{"compound": "InSbSeTe₂", "space_group": "#8", "method": "PBEsol", "volume of the conventional unit cell (20 atoms) [Å³]": 595.3, "volume per atom [Å³]": 29.76}
{"compound": "Li3PdHF2", "space_group": "P4mm", "method": "r2SCAN", "unit-cell volume [Å³]": 128.7, "number of atoms in the cell": 14, "volume per atom [Å³]": 9.190}